compound	symmetry	method	result
MgHf2Ta2N6H2	R-3m	r2SCAN	unit cell volume (hexagonal axes, 39 atoms) 401.3 Å³; volume per atom 10.29 Å³
Sn3Si	P-4m2	PBE	cell volume 127.8 Å³; number of formula units Z 1
CoNiPtSi6	Imm2	MACE-MPA-0 (machine-learned potential)	conventional cell volume 255.4 Å³; number of atoms in the cell 18
LiInCo2O4	C2/m	PBEsol	volume of the conventional unit cell (Z = 2) 156.4 Å³; volume per atom 9.773 Å³
MnRh3As	P4/nmm	PBE	unit-cell volume (20 atoms) 297.8 Å³
Zn$_{4}$PTe$_{2}$Br	Pmm2, no. 25	PET-MAD-S 1.6 (machine-learned potential)	cell volume (8 atoms) 211.3 Å³
V$_{4}$AlGa	Cmmm, no. 65	LDA	cell volume 159.7 Å³; number of atoms in the cell 12
MgHgTe2	R3m	r2SCAN	volume of the unit cell (hexagonal axes) 415.3 Å³; number of formula units Z 3; volume per atom 34.61 Å³